r²SCAN predicts that LaO₂ in P1̄ has a volume of the conventional unit cell of 147.6 Å³ and a number of atoms in the cell of 9.

r²SCAN predicts that Hf8Ti4Os3Ru in I4/mmm has a unit cell volume (32 atoms) of 588.1 Å³.

r2SCAN+D3(BJ)-ATM gives BaLaZr2O5 in P4/mmm a unit-cell volume of 137.7 Å³, a number of atoms in the cell of 9 and a volume per atom of 15.30 Å³.

PBEsol predicts that AlKO₆Zr₂ in Pmmm has a unit-cell volume of 142.5 Å³ and a number of formula units Z of 1.

PBEsol gives FeNb₂Zn in P4/mmm a volume of the conventional unit cell (4 atoms) of 58.66 Å³.

rMS-RPBEl predicts that C40 NbSi₂ in P6₂22 has a unit cell volume (Z = 3) of 131.1 Å³ and a volume per atom of 14.56 Å³.

r²SCAN gives LiNdPb₆ in P4mm a conventional cell volume of 454.1 Å³ and a number of formula units Z of 2.

PBEsol+SOC gives half-Heusler MgPtSn a volume of the conventional unit cell (Z = 4) of 246.6 Å³.

PBEsol predicts that ScNbMoC3 in P3m1 has a volume of the unit cell (Z = 1) of 65.76 Å³.

r²SCAN predicts that GaMn₂W in P4/mmm (remark: doubtful) has a volume of the conventional unit cell (4 atoms) of 57.23 Å³.

PBE gives ScInN2 in P4/mmm a conventional cell volume of 49.36 Å³ and a number of formula units Z of 1.

revPBE+D3(BJ) gives 1T-S₂Sn a cell volume (Z = 1) of 64.45 Å³.

r²SCAN gives KN₃ in C2/m a cell volume V (Z = 2) of 133.6 Å³ and a volume per atom of 16.70 Å³.

PBEsol predicts that Cs2OsCl2Br4 in I4/mmm has a cell volume of 569.1 Å³, a number of atoms in the cell of 18 and a volume per atom of 31.62 Å³.

r²SCAN predicts that Mg₂O₄Pb in Imma has a volume of the conventional unit cell (28 atoms) of 344.7 Å³.

PBE predicts that costibite CoSSb in Pmn2₁ has a cell volume V (Z = 2) of 103.5 Å³.